We ran r2SCAN meta-GGA on Zn4Se3S [P-43m, cubic] and found that its average static dielectric constant is 9.3, its average polar phonon energy is 33 meV and its average phonon energy is 21 meV.